1. RbK2PuO5 (Immm): DFT (r2SCAN) formation energy -2.28 eV per atom
2. TlUH2Br8 (P-1): r²SCAN+rVV10 elastic constant (C45) 0.0 GPa, elastic constant (C46) 1.4 GPa, elastic constant (C56) 1.2 GPa
3. Rb₂CoI₄ (P2₁/m), neutral native I interstitial, 28-site supercell: DFT (PBEsol) net spin moment of the cell 11 μB, largest spin moment on one atom 2.247 μB
4. CaTlO₆I (P312): DFT (r2SCAN) lowest optical phonon at the zone centre (negative if imaginary) 49.14 cm⁻¹, mean electronic relative permittivity 3.679, long-wavelength refractive index (mean over directions) 1.918
5. CrTi₃C₂N₂ (P6̄m2): DFT (PBEsol) calculated band gap 0.00 eV
6. CdMn₃Cl₈ (R3̄m): r²SCAN+U+rVV10 Neel temperature 5.7 K, mean field temperature 12 K, Curie Weiss temperature 8.1 K, magnon bandwidth 2.3 meV, fastest magnon speed 0.17 km/s, slowest magnon speed 0.08 km/s
7. (110) YbGa surface (Pm3̄m), 12.4 Å thick: MS-PBEl (remark: 4f levels left out) calculated band gap 0.00 eV
8. Mn₃N (P6₃22): MACE-MPA-0 (machine-learned potential) (remark: not the ground state) lowest optical phonon at the zone centre (negative if imaginary) 122.0 cm⁻¹